{"compound": "Zr2CCl2", "space_group": "R-3m", "method": "r²SCAN+rVV10", "unit-cell volume (hexagonal axes) [Å³]": 271.1, "number of formula units Z": 3}
{"compound": "Ir2MgY3", "space_group": "No. 123", "method": "r2SCAN", "unit-cell volume (Z = 1) [Å³]": 135.1}
{"compound": "PbGe2Se2Te", "space_group": "P3m1", "method": "MACE-MPA-0 (machine-learned potential)", "unit-cell volume [Å³]": 162.4, "number of atoms in the cell": 6, "volume per atom [Å³]": 27.07}
{"compound": "B2 HfRu", "method": "PBEsol", "unit-cell volume (Z = 1) [Å³]": 32.85}